First-principles data

According to r2SCAN+SOC, cubic antiperovskite Ba3SnO (remark: The undoped crystal's own electrons and holes change the coefficient by 10 μV/K or more up to 10¹⁹ per cm³ at 300 K, up to 10²⁰ at 600 K and up to 10²⁰ at 900 K, and the second set's often at heavier doping and lower temperature too. Those values hang on the overlap, and on giving electrons and holes the same relaxation time. r2SCAN can close a real gap. HSE06 gives these bands a gap of 0.04 eV) has a n_i(300 K) of 8e+18 per cm³, a n_i(600 K) of 2.7e+19 per cm³ and a n_i(900 K) of 6.1e+19 per cm³.
At the r2SCAN+SOC level, TlCuHfSe3 [Cmcm] (remark: The undoped crystal's own electrons and holes change the coefficient by 10 μV/K or more up to 10¹⁸ per cm³ at 600 K and up to 10¹⁹ at 900 K, and the second set's often at heavier doping and lower temperature too. Those values hang on the gap, and on giving electrons and holes the same relaxation time. r2SCAN usually makes a gap too narrow. HSE06 gives these bands a gap of 1.19 eV) shows a n_i(600 K) of 1.6e+17 per cm³ and a n_i(900 K) of 2.9e+18 per cm³.
At the HSE06+SOC level, BaInAsO [Pmc21, orthorhombic] shows a n_i(600 K) of 9.3e+14 per cm³ and a n_i(900 K) of 5.9e+16 per cm³.
According to HSE06+SOC, AgCuIn2S4 [I-42m, tetragonal] has a n_i(600 K) of 6.5e+14 per cm³ and a n_i(900 K) of 4.7e+16 per cm³.
At the HSE06+SOC level, AgZnInSe3 [Cm, monoclinic] shows a n_i(600 K) of 2.5e+15 per cm³ and a n_i(900 K) of 9.5e+16 per cm³.
At the HSE06+SOC level, Ge2Sb2S5 [P-3m1, trigonal] shows a n_i(300 K) of 1.4e+19 per cm³, a n_i(600 K) of 6.4e+19 per cm³ and a n_i(900 K) of 1.3e+20 per cm³.
According to HSE06+SOC, Bi2Ge3Se6 [R3m, rhombohedral] has a n_i(300 K) of 2.5e+20 per cm³, a n_i(600 K) of 3.1e+20 per cm³ and a n_i(900 K) of 3.8e+20 per cm³.
At the HSE06+SOC level, GaAlTe2 [P-6m2] shows a n_i(600 K) of 1e+15 per cm³ and a n_i(900 K) of 6.6e+16 per cm³.
According to r2SCAN+SOC, AsTeSe3 [P21/m, monoclinic] (remark: The undoped crystal's own electrons and holes change the coefficient by 10 μV/K or more up to 10²¹ per cm³ at 300 K, up to 10²¹ at 600 K and up to 10²¹ at 900 K, and the second set's often at heavier doping and lower temperature too. Those values, of which some even have their sign reversed, hang on the overlap, and on giving electrons and holes the same relaxation time. r2SCAN can close a real gap. HSE06 gives these bands no gap) has a n_i(300 K) of 1.3e+21 per cm³, a n_i(600 K) of 1.3e+21 per cm³ and a n_i(900 K) of 1.4e+21 per cm³.
According to r2SCAN+SOC, OsSbSe [P21/c, monoclinic] (remark: The undoped crystal's own electrons and holes change the coefficient by 10 μV/K or more up to 10¹⁸ per cm³ at 900 K, and the second set's often at heavier doping and lower temperature too. Those values hang on the gap, and on giving electrons and holes the same relaxation time. r2SCAN usually makes a gap too narrow. HSE06 gives these bands a gap of 1.63 eV) has a n_i(600 K) of 7.8e+15 per cm³ and a n_i(900 K) of 6.8e+17 per cm³.
At the HSE06+SOC level, Zn2SiTe4 [I-42m, tetragonal] shows a n_i(900 K) of 2.2e+15 per cm³.